First-principles data

[DFT-r2SCAN] RuB (space group P-6m2): magnetic moment = 0.0 μ_B/atom
[DFT-r2SCAN] Co6FeMn (space group Amm2): magnetic moment = 2.2 μ_B/atom
[DFT-r2SCAN] Nb2FeCa3O9 (space group P-3m1): magnetic moment = 0.3 μ_B/atom
[r2SCAN+U] ordered Rb0.5Na0.5PuI4 (space group P2/m): magnetic moment = 0.8 μ_B/atom
[r2SCAN+U] Be4MgO5 (space group Cmc21): magnetic moment = 0.0 μ_B/atom
[DFT-r2SCAN] Be5Ni6B (space group Cmmm): magnetic moment = 0.1 μ_B/atom
[PBEsol+SOC] CoFe7 (space group Fm-3m): magnetic moment = 2.5 μ_B/atom
[r2SCAN+U] Co2SiO4 (space group Pnma): magnetic moment = 0.0 μ_B/atom
[DFT-r2SCAN] Cr4MnCuSe8 (space group F-43m): magnetic moment = 1.1 μ_B/atom
[DFT-r2SCAN] Sc4ZrAg (space group P4/mmm): magnetic moment = 0.0 μ_B/atom
[r2SCAN+rVV10] CrLi2NaO4 (space group I-42m): magnetic moment = 0.1 μ_B/atom
[DFT-r2SCAN] lacroixite (NaAlPO4F): magnetic moment = 0.0 μ_B/atom
[DFT-r2SCAN] HgGdCsSe3 (space group Cmcm) (remark: in its own antiferromagnetic order): magnetic moment = 0.0 μ_B/atom
[DFT (LDA)] RuTiBa4O8 (space group Cmmm), -1% uniaxial strain parallel to [010]: magnetic moment = 0.1 μ_B/atom
[DFT-r2SCAN] Cu3Mg (space group P-4m2): magnetic moment = 0.0 μ_B/atom
[r2SCAN+U+rVV10] VTaO5 (space group Pnma): magnetic moment = 0.0 μ_B/atom
[OFR2] NiMn3 (space group Pm-3m): magnetic moment = 0.3 μ_B/atom
[r2SCAN+U] CeCsCl4 (space group Cmcm): magnetic moment = 0.0 μ_B/atom
[r2SCAN+rVV10] Co3BeTa2 (space group R-3m), lattice parameters set to Ta2BeNb3 values: magnetic moment = 1.2 μ_B/atom
[r2SCAN+U] η-Mn3N2 (space group I4/mmm): magnetic moment = 0.0 μ_B/atom
[DFT-r2SCAN] Np3AcK2O12 (space group R-3m): magnetic moment = 0.1 μ_B/atom
[DFT-r2SCAN] ScMg2Co9 (space group R-3m): magnetic moment = 1.2 μ_B/atom
[DFT-r2SCAN] InPt2U2 (space group P4/mbm): magnetic moment = 0.0 μ_B/atom
[r2SCAN+rVV10] Pd2Ba3Te (space group Cmmm): magnetic moment = 0.0 μ_B/atom